Calculated properties

formula, space group, theory, result
La6Zn2O6Te2Se3, "I-4m2, tetragonal", HSEsol, unit-cell volume 805.6 Å³; number of formula units Z 2; volume per atom 21.20 Å³
Ag2CuAl3, "Cmmm, orthorhombic", HSE06 hybrid DFT, unit-cell volume 189.0 Å³; number of formula units Z 2; volume per atom 15.75 Å³
Cs2CoF6, "Fm-3m, cubic", r2SCAN meta-GGA, unit-cell volume 705.2 Å³; number of formula units Z 4
ordered NbTe0.5Se0.5, "P3m1, trigonal", rVV10, unit-cell volume 262.5 Å³; number of atoms in the cell 12
BaSrHfSnO6, "Pmmm, orthorhombic", r2SCAN+SOC, unit-cell volume (Z = 1) 139.9 Å³
In2GaAl2N5, "R3m, rhombohedral", PET-OMAD-S (machine-learned potential), "unit-cell volume (hexagonal axes, 30 atoms) 378.0 Å³"
α-cristobalite SiO2, -, BKS (force field), unit-cell volume 158.1 Å³; number of formula units Z 4; volume per atom 13.18 Å³
TiNiRhGa, "F-43m, cubic", r2SCAN meta-GGA, unit-cell volume 214.2 Å³; number of formula units Z 4; volume per atom 13.39 Å³